crystal	symmetry	system	functional	remark	result
ScAuGe	F-43m, No. 216	-	r2SCAN	signs depend on the cell's orientation	piezoelectric constant e14 0.52 C/m²
HfCo2Au	P4/mmm, No. 123	-	PBEsol	-	V/N 13.8 A^3/atom
Mo6Ni7	R-3m	(10-11) surface	r2SCAN	-	WF 4.57 eV
Sc2HfTiAs4	P2/m, No. 10	-	r2SCAN	-	scandium 3d density of states at the Fermi energy per eV per scandium atom 0.27; hafnium 5d density of states at the Fermi energy per eV per hafnium atom 0.39; titanium 3d density of states at the Fermi energy per eV per titanium atom 1.42; arsenic 4s density of states at the Fermi energy per eV per arsenic atom 0.004; arsenic 4p density of states at the Fermi energy per eV per arsenic atom 0.077